Simulation summary

Ta<sub>5</sub>VIrSb [Pmm2] by HSE06 hybrid DFT -> calculated energy gap 0.00 eV
MgZn<sub>2</sub>Te<sub>3</sub> [Cc], lithium at the magnesium position (LiMg) by HSE06 hybrid DFT -> transition level ε(0/−1) measured from the VBM 0.08 eV, transition level ε(0/−1) measured down from the CBM 2.51 eV
HfTaC<sub>2</sub> [P3m1], zirconium at the hafnium position (ZrHf) (site 1 of 3), 1 in every 9 substituted by r2SCAN meta-GGA (remark: doubtful) -> substitution energy 0.27 eV
AgTlS [P-6m2] by MACE-MPA-0 (machine-learned potential) -> frequency of the lowest Γ-point optical mode (negative values denote imaginary frequencies) 30.19 cm^-1
Ti2ZnGa [P4/mmm], +3.6% biaxial strain in the (001) plane by r2SCAN meta-GGA -> strain perpendicular to the (001) plane -4.757 %
Rb<sub>2</sub>KTiCl<sub>6</sub> [Immm] by r2SCAN+U+rVV10 -> m<sub>h</sub>* (∥ c) 4.5 m_0, m*<sub>h</sub>,a 5.6 m_0, hole mass along the b-axis 9.5 m_0
HfTi<sub>2</sub>NbN<sub>4</sub> [P2/m] by r2SCAN meta-GGA -> ρλ product along the least favorable axis 8.82 ×10⁻¹⁶ Ω m²
FeN2Se2 [C2/m] by r2SCAN+rVV10 -> optical dielectric constant (real part, 633 nm) 2.4, ε″(633 nm) 7.9
HgGe2S4 [I4/m] by r2SCAN+rVV10 shifted to the HSE06 gap -> calculated excess of the optical onset over the energy gap 0.06 eV, E<sub>onset</sub> (direct absorption, α = 10/μm) 3.01 eV, optical absorption coefficient for vertical transitions at a wavelength of 589 nm 1.0 per μm, ideal PCE at 0.5 μm absorber thickness (direct transitions only) 18.4 %
CdCON2H4Cl2 [P-1], O on N's site, site 2i at 0.23 0.84 0.42 by HSE06 hybrid DFT -> transition level ε(+1/−1) measured from the VBM 4.20 eV, transition level ε(+1/−1) measured down from the CBM 1.05 eV
Ba<sub>2</sub>MgIn<sub>3</sub>Ge<sub>4</sub> [P-4m2] by r2SCAN meta-GGA -> second-order elastic constant C<sub>11</sub> 66.3 GPa, second-order elastic constant C<sub>12</sub> 53.0 GPa, second-order elastic constant C<sub>13</sub> 28.7 GPa, second-order elastic constant C<sub>33</sub> 78.6 GPa, second-order elastic constant C<sub>44</sub> 26.2 GPa, second-order elastic constant C<sub>66</sub> 16.7 GPa
Sc<sub>2</sub>Ru<sub>5</sub>SnB<sub>2</sub> [P4/mbm] by r2SCAN meta-GGA -> Sc 3d PDOS at E<sub>F</sub> (states/eV/Sc atom) 0.40, Ru 4d PDOS at E<sub>F</sub> (states/eV/Ru atom) 1.20, Sn 5s PDOS at E<sub>F</sub> (states/eV/Sn atom) 0.013, Sn 5p PDOS at E<sub>F</sub> (states/eV/Sn atom) 0.19, B 2p PDOS at E<sub>F</sub> (states/eV/B atom) 0.19
Mg<sub>3</sub>Co<sub>3</sub>(AsO<sub>4</sub>)<sub>4</sub> [P2<sub>1</sub>/c] by r2SCAN+U -> mean Bader atomic volume of magnesium 5.0 Å^3, mean Bader atomic volume of cobalt 10.6 Å^3, mean Bader atomic volume of arsenic 7.6 Å^3, mean Bader atomic volume of oxygen 14.9 Å^3
SrCuSeF [P4/nmm], thulium at the strontium position (TmSr), at the allowed chemical potentials that minimize its formation energy by r2SCAN with HSE06 band edges (remark: further charges may be stable) -> formation energy at the VBM for charge state +1 0.56 eV
ε-Ag<sub>3</sub>Sn, temp. 300 K by r2SCAN meta-GGA (remark: metallic, and in good metals electrons carry most of the heat; the lattice part leaves out scattering by electrons, so may be too high) -> κ<sub>e</sub> (Wiedemann–Franz, 300 K) 76 W/(m·K), lattice thermal conductivity 1.1 W/(m·K), lattice thermal conductivity without isotope scattering 1.1 W/(m·K), κ<sub>lat</sub> (grain size 100 nm) 0.99 W/(m·K), phonon thermal diffusivity 0.52 mm²/s, volumetric heat capacity at constant volume 2.16 MJ/(m³ K), heat-capacity-weighted anharmonic phonon linewidth as a percentage of frequency 7.1
Mg<sub>2</sub>CdZn<sub>2</sub>Te<sub>5</sub> [I-4m2], hydrogen in an interstitial position (H<sub>i</sub>) by HSE06 hybrid DFT -> transition level ε(+1/−1) measured from the VBM 1.14 eV, transition level ε(+1/−1) measured down from the CBM 1.19 eV
BaZnP2O7 [P-1], Li on Zn's site by r2SCAN with HSE06 band edges (remark: further charges may be stable) -> number of unpaired electrons in the 0 charge state 1, number of unpaired electrons in the -1 charge state 0.00
MgPtF6 [C2/m] by r2SCAN+rVV10 -> Pugh ratio (K/G) 1.81, speed of sound (longitudinal) 3.95 km s⁻¹, transverse wave speed c<sub>T</sub> 2.23 km s⁻¹, mean sound speed 2.48 km s⁻¹, Debye temp. 321 K, minimum lattice thermal conductivity κ<sub>min</sub> 0.88 W/(m·K)
AsI<sub>3</sub> (arsenic triiodide) [R-3] by r2SCAN+rVV10 -> second-order elastic constant C<sub>15</sub> -2.8 GPa
C<sub>18</sub>H<sub>16</sub>N<sub>4</sub>O<sub>2</sub>S [P1] by r2SCAN+rVV10 -> splitting of the top two valence bands 0.21 eV
PdF<sub>4</sub> (palladium tetrafluoride) [Fdd2], hydrogen in an interstitial position (H<sub>i</sub>), in equilibrium with the host's decomposition products by r2SCAN with HSE06 band edges -> formation energy at the VBM for charge state +1 -1.00 eV, formation energy at the VBM for charge state 0 0.46 eV
Pd<sub>7</sub>Al [P-1] by r2SCAN+SOC (remark: doubtful: it includes the strain energy of another functional's geometry) -> formation energy from the elements -0.34 eV per atom
MnOs<sub>2</sub>O<sub>6</sub> [P4<sub>2</sub>/mnm] by HSE06 hybrid DFT -> calculated energy gap 0.00 eV
PrN(100) [Fm-3m]/CeO<sub>2</sub>(110) [Fm-3m] heterostructure by r2SCAN+rVV10 with HSE06 band edges (remark: 4f levels left out) -> band offset VBM(PrN) − VBM(CeO<sub>2</sub>) 2.29 eV, band offset CBM(PrN) − CBM(CeO<sub>2</sub>) -0.77 eV